HfRhNiSn in F-43m was studied in PBEsol, where its volume of the unit cell (Z = 4) equals 253.7 Å³.

AsAl2BN4 in Pm was studied in PBE, where its volume of the unit cell (8 atoms) equals 78.15 Å³.

Cs<sub>2</sub>PdBi<sub>2</sub> in Cmcm, #63 was studied in PET-OMat-S (machine-learned potential), where its volume of the unit cell (20 atoms) equals 869.1 Å³.

AgZnCo<sub>4</sub>Se<sub>8</sub> in F-43m, #216 was studied in r2SCAN, where its volume of the unit cell equals 1053 Å³ and its number of atoms in the cell equals 56.

CsTeO<sub>3</sub> in Fm-3m, #225 was studied in r2SCAN, where its volume of the unit cell equals 600.0 Å³, its number of atoms in the cell equals 40 and its volume per atom equals 15.00 Å³.

Within r2SCAN, Sc<sub>6</sub>Mg<sub>2</sub>N in Fm-3m, #225 is found to have a volume of the unit cell (36 atoms) of 762.5 Å³.

Sn<sub>3</sub>Pb<sub>2</sub>Si<sub>3</sub> in P3m1, #156 was studied in PET-OMAD-S (machine-learned potential), where its volume of the unit cell equals 240.6 Å³ and its number of atoms in the cell equals 8.

Within WC, HfZrTi<sub>4</sub>N<sub>6</sub> in Cm, #8 is found to have a volume of the unit cell of 246.4 Å³, a number of formula units Z of 2 and a volume per atom of 10.27 Å³.

Within r²SCAN+rVV10, CeYSe<sub>3</sub> in Cmcm, #63 is found to have a volume of the unit cell (20 atoms) of 539.0 Å³.

BaTiP<sub>2</sub> in Cmcm, #63 was studied in OFR2, where its volume of the unit cell (16 atoms) equals 377.6 Å³ and its volume per atom equals 23.60 Å³.

Within PBE, SiNbTa2O8 in P-4m2 is found to have a volume of the unit cell of 127.6 Å³, a number of formula units Z of 1 and a volume per atom of 10.63 Å³.

Within HISS, Rh<sub>3</sub>Ir in Pm-3m, #221 is found to have a volume of the unit cell (4 atoms) of 53.87 Å³ and a volume per atom of 13.47 Å³.